hybrid DFT (HSE06) predicts that C2H6ClCuN7 [P21/c] has a largest absolute integrated magnetization in any Cu atomic sphere of 0.66 μB.
hybrid DFT (HSE06) predicts that monoclinic Cu(O₂)F₂ [No. 12] has a largest absolute integrated magnetization in any Cu atomic sphere of 0.82 μB and a largest absolute integrated magnetization in any O atomic sphere of 0.56 μB.